According to r2SCAN meta-GGA, a Hf₂Au contact on Ge (001) has an interfacial energy per unit area (γ_int) of 0.13 J m-2.
At the r2SCAN+rVV10 level, TlErTe2 (R-3m) shows a constant-volume specific heat capacity at 298 K of 0.157 J/(g K).
According to r2SCAN meta-GGA, GeNaO₅Sb (No. 15) (remark: without LO-TO splitting) has a highest phonon wavenumber at q = 0 (without LO–TO splitting) of 884 cm⁻¹.
At the HSE06 hybrid DFT level, CCo₂PSc (No. 63) shows a highest Co on-site moment magnitude within atom-centered spheres of 0.74 Bohr magnetons.